Simulation summary

At the r2SCAN meta-GGA level, La6Mg2CoN [I4/m, tetragonal] shows an E above hull of 99 meV atom⁻¹, an atomisation energy per atom of 3.95 eV per atom, a N(E_F) of 1.08 per eV per atom, a band value of the electronic specific heat coefficient of 25.5 mJ/(mol K²) and a density ρ of 5.26 g/cc.

According to r2SCAN meta-GGA, Hf4GeN2 [Cmcm, orthorhombic] has an E above hull of 90 meV atom⁻¹, an atomisation energy per atom of 6.88 eV per atom, a N(E_F) of 0.37 per eV per atom, a band value of the electronic specific heat coefficient of 6.16 mJ/(mol K²), a density ρ of 12.98 g/cc and a SOC-corrected formation energy of -1.329 eV per atom.

At the r2SCAN meta-GGA level, La8Si5As [I-4, tetragonal] shows an E above hull of 2 meV atom⁻¹, an atomisation energy per atom of 5.02 eV per atom, a N(E_F) of 0.81 per eV per atom, a band value of the electronic specific heat coefficient of 26.9 mJ/(mol K²) and a density ρ of 5.43 g/cc.

At the r2SCAN meta-GGA level, Y2Ru3Ga [R-3m] shows an E above hull of 2 meV atom⁻¹, an atomisation energy per atom of 5.45 eV per atom, a N(E_F) of 0.60 per eV per atom, a band value of the electronic specific heat coefficient of 8.46 mJ/(mol K²) and a density ρ of 8.51 g/cc.

At the r2SCAN meta-GGA level, YCu4Ga8 [I4/mmm, tetragonal] shows an E above hull of 57 meV atom⁻¹, an atomisation energy per atom of 3.48 eV per atom, a N(E_F) of 0.29 per eV per atom, a band value of the electronic specific heat coefficient of 8.7 mJ/(mol K²) and a density ρ of 7.55 g/cc.

According to r2SCAN meta-GGA, Fe6Sn23 [Fm-3m] has an E above hull of 239 meV atom⁻¹, an atomisation energy per atom of 3.31 eV per atom, a N(E_F) of 0.55 per eV per atom, a band value of the electronic specific heat coefficient of 37.7 mJ/(mol K²), a density ρ of 7.62 g/cc and a SOC-corrected formation energy of 0.243 eV per atom.

At the r2SCAN meta-GGA level, MgPd4Zn5 [P4/mmm] shows an E above hull of 55 meV atom⁻¹, an atomisation energy per atom of 3.03 eV per atom, a N(E_F) of 0.30 per eV per atom, a band value of the electronic specific heat coefficient of 7.1 mJ/(mol K²) and a density ρ of 8.91 g/cc.

According to r2SCAN meta-GGA, BaSrPtAu [P3m1] has an E above hull of 43 meV atom⁻¹, an atomisation energy per atom of 4.05 eV per atom, a N(E_F) of 0.41 per eV per atom, a band value of the electronic specific heat coefficient of 3.84 mJ/(mol K²), a density ρ of 8.32 g/cc and a SOC-corrected formation energy of -0.793 eV per atom.

According to r²SCAN+rVV10, anti-CdCl2-type Y2C has an E above hull of 0.0 meV atom⁻¹, an atomisation energy per atom of 5.89 eV per atom, a N(E_F) of 0.41 per eV per atom, a band value of the electronic specific heat coefficient of 2.91 mJ/(mol K²) and a density ρ of 4.58 g/cc.

At the r2SCAN meta-GGA level, Ru2Al3 [I4/mmm, tetragonal] shows an E above hull of 0.0 meV atom⁻¹, an atomisation energy per atom of 5.44 eV per atom, a N(E_F) of 0.23 per eV per atom, a band value of the electronic specific heat coefficient of 2.75 mJ/(mol K²) and a density ρ of 6.95 g/cc.

According to r2SCAN meta-GGA, Mn7Ru6 [C2, monoclinic] has an E above hull of 209 meV atom⁻¹, an atomisation energy per atom of 4.56 eV per atom, a N(E_F) of 0.62 per eV per atom, a band value of the electronic specific heat coefficient of 19.1 mJ/(mol K²) and a density ρ of 9.56 g/cc.

At the r2SCAN meta-GGA level, NiRhZnIn [Pmmm] shows an E above hull of 65 meV atom⁻¹, an atomisation energy per atom of 3.81 eV per atom, a N(E_F) of 0.25 per eV per atom, a band value of the electronic specific heat coefficient of 2.32 mJ/(mol K²) and a density ρ of 9.96 g/cc.

At the r2SCAN meta-GGA level, Ti5NiSb3 [P63/mcm, hexagonal] shows an E above hull of 4 meV atom⁻¹, an atomisation energy per atom of 4.54 eV per atom, a N(E_F) of 0.65 per eV per atom, a band value of the electronic specific heat coefficient of 13.68 mJ/(mol K²), a density ρ of 7.06 g/cc and a SOC-corrected formation energy of -0.573 eV per atom.

At the r2SCAN meta-GGA level, Nb2Cr3Si [R-3m, rhombohedral] shows an E above hull of 111 meV atom⁻¹, an atomisation energy per atom of 4.88 eV per atom, a N(E_F) of 0.47 per eV per atom, a band value of the electronic specific heat coefficient of 6.72 mJ/(mol K²) and a density ρ of 7.48 g/cc.

According to r2SCAN meta-GGA, SrEu2UO6 [P21/c] has an E above hull of 36 meV atom⁻¹, an atomisation energy per atom of 6.27 eV per atom, a N(E_F) of 1.15 per eV per atom, a band value of the electronic specific heat coefficient of 27.0 mJ/(mol K²), a density ρ of 7.61 g/cc and a SOC-corrected formation energy of -3.425 eV per atom.

At the r2SCAN meta-GGA level, Mg2GaSi [P21/m, monoclinic] shows an E above hull of 54 meV atom⁻¹, an atomisation energy per atom of 2.85 eV per atom, a N(E_F) of 0.19 per eV per atom, a band value of the electronic specific heat coefficient of 1.76 mJ/(mol K²) and a density ρ of 3.17 g/cc.

According to r²SCAN+rVV10, ordered La3PTe0.5Se1.5 [C2/m, monoclinic] has an E above hull of 21 meV atom⁻¹, an atomisation energy per atom of 5.68 eV per atom, a N(E_F) of 0.39 per eV per atom, a band value of the electronic specific heat coefficient of 5.46 mJ/(mol K²), a density ρ of 6.04 g/cc and a SOC-corrected formation energy of -2.092 eV per atom.

At the r2SCAN meta-GGA level, La2Pd3Zn2 [C2/m, monoclinic] shows an E above hull of 90 meV atom⁻¹, an atomisation energy per atom of 3.97 eV per atom, a N(E_F) of 0.57 per eV per atom, a band value of the electronic specific heat coefficient of 9.45 mJ/(mol K²) and a density ρ of 8.39 g/cc.

According to r2SCAN meta-GGA, CrNi3Pd [P-1, triclinic] has an E above hull of 119 meV atom⁻¹, an atomisation energy per atom of 4.25 eV per atom, a N(E_F) of 1.10 per eV per atom, a band value of the electronic specific heat coefficient of 12.95 mJ/(mol K²) and a density ρ of 9.26 g/cc.

At the r2SCAN meta-GGA level, B19′ ZrCu shows an E above hull of 30 meV atom⁻¹, an atomisation energy per atom of 4.93 eV per atom, a N(E_F) of 0.84 per eV per atom, a band value of the electronic specific heat coefficient of 3.98 mJ/(mol K²) and a density ρ of 7.37 g/cc. In experiments on ZrCu (amorphous), the density is 7.3 g/cm³ (melt-spun metallic glass ribbon).

At the r2SCAN meta-GGA level, Tb2Co3Ga9 [Cmcm, orthorhombic] shows an E above hull of 0.0 meV atom⁻¹, a N(E_F) of 0.36 per eV per atom, a band value of the electronic specific heat coefficient of 11.9 mJ/(mol K²) and a density ρ of 8.64 g/cc.

At the r2SCAN meta-GGA level, Hf6CrBi2 [P-62m, hexagonal] shows an E above hull of 64 meV atom⁻¹, an atomisation energy per atom of 5.28 eV per atom, a N(E_F) of 0.55 per eV per atom, a band value of the electronic specific heat coefficient of 11.61 mJ/(mol K²), a density ρ of 12.96 g/cc and a SOC-corrected formation energy of -0.123 eV per atom.

At the r²SCAN+rVV10 level, La6Ir2AsSe3 [C2/m, monoclinic] shows an E above hull of 19 meV atom⁻¹, an atomisation energy per atom of 6.01 eV per atom, a N(E_F) of 0.40 per eV per atom, a band value of the electronic specific heat coefficient of 11.4 mJ/(mol K²), a density ρ of 7.53 g/cc and a SOC-corrected formation energy of -1.680 eV per atom.

According to r²SCAN+rVV10, CsAg3Cl6 [P1, triclinic] has an E above hull of 59 meV atom⁻¹, an atomisation energy per atom of 2.78 eV per atom, a N(E_F) of 0.09 per eV per atom, a band value of the electronic specific heat coefficient of 2.1 mJ/(mol K²) and a density ρ of 4.38 g/cc.

At the r2SCAN meta-GGA level, Ta3Nb4Au2 [C2/m, monoclinic] shows an E above hull of 94 meV atom⁻¹, an atomisation energy per atom of 6.30 eV per atom, a N(E_F) of 0.85 per eV per atom, a band value of the electronic specific heat coefficient of 17.91 mJ/(mol K²), a density ρ of 13.55 g/cc and a SOC-corrected formation energy of -0.053 eV per atom.

According to r2SCAN meta-GGA, Sr2Pt4Al3Si [P-4m2, tetragonal] has an E above hull of 60 meV atom⁻¹, an atomisation energy per atom of 5.20 eV per atom, a N(E_F) of 0.46 per eV per atom, a band value of the electronic specific heat coefficient of 11.0 mJ/(mol K²), a density ρ of 9.13 g/cc and a SOC-corrected formation energy of -1.005 eV per atom.

According to r2SCAN meta-GGA, CsCl-type LaCd [Pm-3m, cubic] has an E above hull of 0.0 meV atom⁻¹, an atomisation energy per atom of 2.87 eV per atom, a N(E_F) of 0.99 per eV per atom, a band value of the electronic specific heat coefficient of 4.64 mJ/(mol K²) and a density ρ of 6.88 g/cc.

According to r2SCAN meta-GGA, inverse perovskite Lu3InN has an E above hull of 0.0 meV atom⁻¹, an atomisation energy per atom of 5.18 eV per atom, a N(E_F) of 0.37 per eV per atom, a band value of the electronic specific heat coefficient of 4.40 mJ/(mol K²) and a density ρ of 10.75 g/cc.

At the r2SCAN meta-GGA level, NaCuOsO5 [C2/c, monoclinic] shows an E above hull of 72 meV atom⁻¹, an atomisation energy per atom of 4.54 eV per atom, a N(E_F) of 0.03 per eV per atom, a band value of the electronic specific heat coefficient of 0.56 mJ/(mol K²), a density ρ of 5.93 g/cc and a SOC-corrected formation energy of -1.134 eV per atom.

At the r2SCAN meta-GGA level, Pt2Cu3Zn3 [Pmmm, orthorhombic] shows an E above hull of 8 meV atom⁻¹, an atomisation energy per atom of 3.79 eV per atom, a N(E_F) of 0.30 per eV per atom, a band value of the electronic specific heat coefficient of 5.60 mJ/(mol K²), a density ρ of 12.28 g/cc and a SOC-corrected formation energy of -0.345 eV per atom.

At the r2SCAN meta-GGA level, Sc2MgIn3 [Cmmm] shows an E above hull of 39 meV atom⁻¹, an atomisation energy per atom of 3.27 eV per atom, a N(E_F) of 0.61 per eV per atom, a band value of the electronic specific heat coefficient of 8.70 mJ/(mol K²) and a density ρ of 5.71 g/cc.

According to r2SCAN meta-GGA, BaNiGa3 [Cmcm, orthorhombic] has an E above hull of 104 meV atom⁻¹, an atomisation energy per atom of 3.45 eV per atom, a N(E_F) of 0.51 per eV per atom, a band value of the electronic specific heat coefficient of 6.00 mJ/(mol K²) and a density ρ of 6.44 g/cc.